At the r2SCAN+rVV10 level, the Si-terminated La$_{2}$SiO$_{5}$(010)/Tl(0001) interface shows a film–substrate separation of 2.36 Å.